Simulation summary

| Formula | Method | Remark | Result |
|---|---|---|---|
| melt-quenched amorphous aluminum tantalum lanthanum oxide (Al0.7Ta0.21La0.09O1.71) | r2SCAN with HSE06's shift | a learned potential made the glass | calculated optical band gap (Tauc) 5.048 eV; refractive index (633 nm) 1.851 |
| melt-quenched amorphous Si0.53Ba0.36Al0.11O1.58 | r2SCAN with HSE06's shift | a learned potential made the glass | calculated optical band gap (Tauc) 6.044 eV; refractive index (633 nm) 1.642 |
| melt-quenched amorphous zirconium niobium hafnium oxide (Zr0.61Nb0.2Hf0.19O2.1) | r2SCAN with HSE06's shift | a learned potential made the glass | calculated optical band gap (Tauc) 4.450 eV; refractive index (633 nm) 2.196 |
| melt-quenched amorphous Se-Ge-S (7 at.% Ge and 7 at.% S, balance Se) | r2SCAN with HSE06's shift | a learned potential made the glass; this method failed a lab check: Tauc gap, between like materials | calculated optical band gap (Tauc) 1.532 eV |
| melt-quenched amorphous Al18.9Si12.3Hf7.3O49.2N12.3 | r2SCAN with HSE06's shift | a learned potential made the glass | calculated optical band gap (Tauc) 4.873 eV; refractive index (633 nm) 1.833 |
| amorphous Hf88Zr7Si5 oxide | r2SCAN with HSE06's shift | a learned potential made the glass | calculated optical band gap (Tauc) 5.48 eV; refractive index (633 nm) 2.070 |
| melt-quenched amorphous Al-Zr-O (cation ratio Al:Zr = 83:17) | r2SCAN with HSE06's shift | a learned potential made the glass | calculated optical band gap (Tauc) 5.622 eV; refractive index (633 nm) 1.798 |
| melt-quenched amorphous hafnium aluminum silicon oxide (Hf0.54Al0.28Si0.18O1.86) | r2SCAN with HSE06's shift | a learned potential made the glass | calculated optical band gap (Tauc) 5.80 eV; refractive index (633 nm) 1.848 |